Computed values

| formula | space group | functional | mean atomic volume [Å³ per atom] |
|---|---|---|---|
| Ba2SrSb2AsP3 | Cm | HSE06 | 29.2 |